DFT results

| Crystal | Symmetry | Method | Remark | Highest zone-center phonon frequency [cm-1] |
|---|---|---|---|---|
| LiSrB3S6 | Cc | r²SCAN | without LO-TO splitting | 948 |